compound	symmetry	case	theory	change in total magnetic moment of the cell on adding one Cu atom [μ_B]
Zn4Li3SbS8	P-4, tetragonal	interstitial Cu	r2SCAN	0.00